First-principles data

Task: estimate the r2SCAN+rVV10 result for CsHgCl3 (cesium mercury chloride) [Pnma, orthorhombic].
Answer: cell volume V 608.2 Å³, number of formula units Z 4 and volume per atom 30.41 Å³